{"formula": "AgCu3", "sg": "P4/nmm", "xc": "DFT-r2SCAN", "cell volume [Å³]": 103.7, "number of atoms in the cell": 8, "volume per atom [Å³]": 12.97}